Computed values

Crystal  Symmetry  Theory  Result
Ba3HfSn2O9  P4/mmm  SevenNet-0+D3(BJ) (machine-learned potential)  volume of the conventional unit cell 217.2 Å³; number of formula units Z 1
2H-tantalum disulfide  -  PBE+D3(BJ)  volume of the unit cell (6 atoms) 110.7 Å³
Ni1 Si1 Ta1  F4̄3m  MACE-MPA-0 (machine-learned potential)  unit-cell volume (Z = 4) 178.9 Å³
Hf1 O4 Te1  P2₁/c  r2SCAN+D4  unit cell volume (24 atoms) 306.2 Å³; volume per atom 12.76 Å³
H4 Pt1 Sr1  P4/mmm  r2SCAN+rVV10  unit-cell volume (Z = 1) 76.08 Å³
Cd1 O4 Sn3  P4mm  DFT (LDA)  conventional cell volume 129.1 Å³; number of atoms in the cell 8; volume per atom 16.14 Å³
C1 N2 Na5  P3̄m1  DFT-r2SCAN  unit cell volume (Z = 1) 223.8 Å³
Hg3 Se5 Te1 Zn3  P3m1  DFT (LDA)  unit cell volume (Z = 1) 316.8 Å³
sodium bismuth sulfide (NaBiS₂)  R3̄m  DFT-PBEsol  cell volume V (hexagonal axes, 12 atoms) 281.6 Å³
C5 O1 Ti6  P4/mmm  DFT-r2SCAN  conventional cell volume 120.7 Å³; number of formula units Z 1
Hf3 Se2  P6₃/mmc  vdW-DF-cx  cell volume 198.2 Å³; number of formula units Z 2
Ce1 Ge2 Ni1  Cmcm  DFT-r2SCAN  unit cell volume (16 atoms) 298.7 Å³; volume per atom 18.67 Å³